NaTiO₅P in Pna2₁, #33
functional: r²SCAN
formation energy per atom: -2.79 eV atom⁻¹

scandium niobium oxide (ScNb₃O₆) in P-62m, #189
functional: r²SCANh
formation energy per atom: -2.95 eV atom⁻¹

DyCuTe₂O₆Cl in P2₁/c, #14
functional: r²SCAN+U
formation energy per atom: -1.82 eV atom⁻¹

sodium mercury sulfide (Na₂HgS₂) in Pbca, #61
functional: r²SCAN+rVV10
formation energy per atom: -0.92 eV atom⁻¹

indium gallium aluminum arsenide (In₂GaAlAs₄) in I-42m, #121
functional: LDA
remark: doubtful: it includes the strain energy of another functional's geometry
formation energy per atom: -0.29 eV atom⁻¹

InB₃Sb₂As₂ in Cm, #8
functional: r²SCAN+SOC
remark: doubtful: it includes the strain energy of another functional's geometry
formation energy per atom: 0.33 eV atom⁻¹

BiAsO₃ in P2₁/c, #14
functional: r²SCAN
formation energy per atom: -1.31 eV atom⁻¹

CdOHBr in P6₃mc, #186
functional: r²SCAN+rVV10
formation energy per atom: -1.16 eV atom⁻¹

Zr2TaNbGe2 in P-4m2
functional: PET-MAD-S 1.6 (machine-learned potential)
formation energy per atom: -0.72 eV atom⁻¹

YbAl2 in Fd-3m
functional: optB88-vdW
formation energy per atom: -0.46 eV atom⁻¹

Cd₄SSeTe₂ in Amm2, #38
functional: PBEsol
formation energy per atom: -0.46 eV atom⁻¹

magnesium vanadium nitride (MgV₃N₄) in P6₃/mmc, #194
functional: r²SCAN
formation energy per atom: -1.23 eV atom⁻¹

thallium beryllium manganese telluride (TlBeMnTe₃) in Cmcm, #63
functional: r²SCAN+rVV10
formation energy per atom: -0.39 eV atom⁻¹

zinc manganese titanium oxide (ZnMnTi₂O₆) in R3, #146
functional: r²SCAN+U
formation energy per atom: -2.75 eV atom⁻¹

K₃SbS₃ in R3m, #160
functional: PBEsol
formation energy per atom: -0.94 eV atom⁻¹

zirconium titanium chromium germanide (ZrTiCr₂Ge₂) in I4mm, #107
functional: r²SCAN
formation energy per atom: -0.50 eV atom⁻¹

CrB-type VB
functional: r²SCAN
remark: doubtful: it includes the strain energy of another functional's geometry
formation energy per atom: -0.89 eV atom⁻¹
experiment: formation enthalpy = -33.1 kcal/mol (298 K)

hafnium zirconium sulfide (HfZr₂S₆) in P-3m1, #164
functional: r²SCAN
formation energy per atom: -1.50 eV atom⁻¹

B1 TaC
functional: PET-OMATPES (a learned potential that was trained on r²SCAN), at its own relaxed structure and not DFT's
formation energy per atom: -0.68 eV atom⁻¹
experiment: formation enthalpy = -142.7 kJ/mol (cubic, 298 K)

Hf₃TeSe₅ in P31m, #157
functional: rev-vdW-DF2
formation energy per atom: -1.33 eV atom⁻¹

titanium niobium germanide (TiNbGe) in I4/mmm, #139
functional: PET-OMat-S (machine-learned potential)
formation energy per atom: -0.51 eV atom⁻¹

hafnium titanium zirconium nitride (HfTi₃Zr₄N₂) in Fmmm, #69
functional: rev-vdW-DF2
remark: doubtful: it includes the strain energy of another functional's geometry
formation energy per atom: -0.78 eV atom⁻¹

USe₂Br₂ in P-1, #2
functional: r²SCAN+rVV10
formation energy per atom: -1.31 eV atom⁻¹

Ti-Co-Ga compound Ti₆CoGa₂ in P-62m, #189
functional: r²SCAN
formation energy per atom: -0.38 eV atom⁻¹